DFT results

crystal, symmetry, system, method, remark, calculated bandgap energy [eV]
NaInGa2Br8, P-3, -, HSE06, -, 4.8
EuAu3, "Cmcm, #63", -, r²SCAN, -, 0.0
Ba2CePtO6, "Fm-3m, #225", -, HSE06, -, 3.3
Co6CuNi5, "Immm, #71", -, PBEsol+DMFT, -, 0.0
SnCGeSi5, Pmm2, +4.5% shear strain between [001] and [010], HSE06, -, 0.0
Sr2Mn3Sb2O2, I4/mmm, -, HSE06, -, 0.0
Y2CuInSe4, "Cmcm, #63", -, HSE06, -, 1.1
BeMg2Te3, Cmc21, -, DD-r2SCANH, -, 4.0
Ni2PtSi, "P4/mmm, #123", -, r²SCAN, -, 0.0
In2Ti5N3, "R-3m, #166", -, r²SCAN, -, 0.0
Sc2ZrNi3Al3, "Amm2, #38", -, r²SCAN, -, 0.0
WMoSSe2Te, "P3m1, #156", -2% biaxial strain in the (0001) plane, HSE06+D3(BJ), -, 0.0
In3Al4P3As4, "R3m, #160", -, HSE12s, -, 1.6
MgYPdAu, "F-43m, #216", -, HSE06, -, 0.0
AgLi2IrH6, P-3m1, -, DSH, -, 4.2
SmPuSbI2, P3m1, -, r2SCAN+rVV10, 4f levels left out, 0.0